Q: What does PET-MAD-S 1.6 (machine-learned potential) give for cubic Li$_2$AgPb in No. 216?
A: The cell volume V (16 atoms) is 301.7 Å³.

Task: estimate the r2SCAN+rVV10 result for monoclinic AgPbI$_3$ in No. 12.
Answer: cell volume V 777.4 Å³ and number of atoms in the cell 20

Q: What does r2SCAN+rVV10 give for hexagonal CuPS in No. 169?
A: The cell volume V is 612.4 Å³ and the number of atoms in the cell is 36.

Q: What does PBEsol give for rhombohedral ordered Sn$_{0.375}$Ge$_{0.375}$Si$_{0.25}$ in No. 160?
A: The cell volume V (hexagonal axes, 24 atoms) is 630.0 Å³.

Task: estimate the r²SCAN result for Mg3Zn7 in P63/mmc.
Answer: cell volume V 327.4 Å³ and number of atoms in the cell 20

Q: What does r2SCAN+D4 give for monoclinic PSF$_3$ in No. 14?
A: The cell volume V is 362.6 Å³ and the number of atoms in the cell is 20.

Q: What does PBE give for hexagonal La$_2$SSe$_2$ in No. 187?
A: The cell volume V is 175.5 Å³ and the number of formula units Z is 1.

Task: estimate the MS2 result for cubic LiMgNdHg in No. 216 (remark: not the ground state).
Answer: cell volume V (Z = 4) 386.3 Å³

Task: estimate the HSE06 result for orthorhombic NbRhAl$_2$ in No. 65.
Answer: cell volume V (Z = 2) 118.3 Å³ and volume per atom 14.78 Å³

Q: What does PBE give for Ni2HfGa in Fm-3m?
A: The cell volume V (16 atoms) is 225.6 Å³.

Q: What does r2SCAN+U give for triclinic Cs$_{16}$Li$_{16}$Co$_7$O$_{28}$(SO$_4$) in No. 1?
A: The cell volume V is 1198 Å³ and the number of atoms in the cell is 72.

Task: estimate the r2SCAN+D3(BJ) result for tetragonal ordered In$_{0.8}$Ga$_{0.2}$Sb in No. 82.
Answer: cell volume V 665.9 Å³ and number of atoms in the cell 20

Task: estimate the r²SCAN result for Cs3ZnH5 in I4/mcm.
Answer: cell volume V 830.9 Å³ and number of formula units Z 4

Task: estimate the r2SCAN+rVV10 result for BiRuTaO7 in P1.
Answer: cell volume V 1014 Å³, number of atoms in the cell 80 and volume per atom 12.68 Å³

Q: What does r2SCAN+D3(BJ) give for CH4N2O in P4/nmm?
A: The cell volume V is 136.6 Å³ and the number of formula units Z is 2.

Q: What does MACE-MPA-0 (machine-learned potential) give for hexagonal Zn$_6$InSn in No. 187?
A: The cell volume V (Z = 1) is 148.4 Å³.

Q: What does PBEsol give for Ca3Co4Ga2 in C2/m?
A: The cell volume V is 325.7 Å³ and the number of formula units Z is 2.

Task: estimate the MACE-MPA-0 (machine-learned potential) result for orthorhombic HfSnS$_4$ in No. 65.
Answer: cell volume V (Z = 2) 275.8 Å³

Task: estimate the r2SCAN+rVV10 result for NiAs-type BaO in P63/mmc.
Answer: cell volume V (Z = 2) 83.36 Å³

Q: What does LDA give for tetragonal CsAgO in No. 139?
A: The cell volume V (24 atoms) is 604.2 Å³ and the volume per atom is 25.17 Å³.

Task: estimate the r2SCAN+D4+SOC result for orthorhombic Bi$_4$S$_4$Br$_2$ICl in No. 42.
Answer: cell volume V 1533 Å³, number of formula units Z 4 and volume per atom 31.94 Å³

Q: What does r²SCAN give for orthorhombic BaSeI in No. 71?
A: The cell volume V (12 atoms) is 499.1 Å³.

Task: estimate the r²SCAN result for trigonal Mg$_3$IrO$_6$ in No. 163.
Answer: cell volume V 205.2 Å³ and number of atoms in the cell 20

Task: estimate the PBE result for rock-salt CaSe in Fm-3m.
Answer: cell volume V 212.2 Å³ and number of atoms in the cell 8